DFT results

crystal & space group & method & r2SCAN gap without the coupling [eV] \\
\hline
AgCdCl₄Cs & P2₁/m, #11 & r2SCAN & 2.90 \\
H₂K₂S & I4/mmm, #139 & r2SCAN & 3.92 \\